formula & space group & theory & result \\
\hline
AgCu & P3m1 & GGA-PBEsol & cell volume (4 atoms) 56.82 Å³ \\
zinc-blende CdS & - & r²SCAN & cell volume 203.1 Å³; number of atoms in the cell 8 \\
TaZrSi4 & Amm2 & revPBE & cell volume (12 atoms) 193.4 Å³ \\
SnSc2CdO6 & R3 & GGA-PBEsol & cell volume (hexagonal axes) 368.6 Å³; number of formula units Z 3 \\
Y2SeS2 & Immm & vdW-DF-cx & cell volume (10 atoms) 268.3 Å³ \\
Nb3TiTa2C6 & P3m1 & r²SCAN & cell volume (12 atoms) 166.3 Å³ \\
LaZr4S8 & R-3m & r²SCAN & cell volume (hexagonal axes) 946.9 Å³; number of formula units Z 3 \\
AuRhBa2N & P4/mmm & LAK & cell volume 132.4 Å³; number of atoms in the cell 5 \\
C4H10N2S4 & P2_1/c & vdW-DF-cx & cell volume (40 atoms) 474.9 Å³; volume per atom 11.87 Å³ \\
Ni5Pd4 & Immm & r²SCAN & cell volume 230.9 Å³; number of formula units Z 2 \\
Zn2Cu5 & C2/m & GGA-PBEsol & cell volume 167.2 Å³; number of atoms in the cell 14 \\
TaHfSi & Pnma & PET-MAD-S 1.6 (machine-learned potential) & cell volume (Z = 4) 209.1 Å³ \\
InLa6Si2 & Immm & r²SCAN & cell volume 1134 Å³; number of atoms in the cell 36 \\
NbTiCCl2 & P3m1 & GGA-PBEsol & cell volume 82.30 Å³; number of atoms in the cell 5 \\
NaO3Br & R3m & r²SCAN & cell volume (hexagonal axes) 235.6 Å³; number of atoms in the cell 15 \\
In2B4As3Bi3 & P3m1 & r2SCAN+SOC & cell volume (12 atoms) 264.4 Å³ \\